1. glassy Si₀.₃₁C₀.₆₉ (2.896 g/cm3): r2SCAN+rVV10 (remark: a learned potential made the glass) pressure in the simulation cell 4.2 GPa